First-principles data

BaCdO2 (space group P3121) by DFT (r2SCAN) → r2SCAN work of adhesion to Ag(111) 0.49 J m-2